Simulation summary

CsMnSbS3 [Cmcm] was studied in r2SCAN+rVV10, where its unit-cell volume equals 655.7 Å³ and its number of atoms in the cell equals 24. Mo2NbTa [C2/m] was studied in BEEF-vdW, where its unit cell volume equals 135.6 Å³ and its number of formula units Z equals 2.